Calculated properties

Crystal, Symmetry, Method, Remark, Result
C14 Laves phase TiCr2, -, SCAN, -, total magnetic moment per formula unit 0.00 μB
LiMnF3, "P2_13, #198", r²SCAN, not the ground state, magnetic moment 5.0 μB per formula unit
DyNiGa, "Pnma, #62", r²SCAN, 4f moments left out, magnetic moment per formula unit 0.00 μB
L12 LuPt3, Pm-3m, RPBE, -, M_tot 0.00 μB per formula unit
LiH4F5, "I4/m, #87", r²SCAN+rVV10, -, total spin moment 0.00 μB/formula unit
SrGdCuTe2S, "Cmcm, #63", r²SCAN+rVV10, -, net magnetic moment 0.00 μB per formula unit
InWO, P-1, r²SCAN+rVV10, -, magnetic moment 0.00 μB/formula unit
bismuth selenide iodide, "Pnma, #62", r²SCAN+D4, -, net moment 0.00 μB/formula unit
LiPuSe2, "R-3m, #166", r²SCAN, -, magnetic moment per formula unit 5.0 μB
LiNiRuGe, P4/nmm, r²SCAN, -, total magnetic moment 0.00 μB per formula unit
Pu4LaCo3, "I4/mcm, #140", GGA-PBEsol, doubtful; another spin order may be lower, net moment per formula unit 19.54 μB
Rb4IrF10, "I4/m, #87", r²SCAN, -, total magnetic moment 1.00 μB per formula unit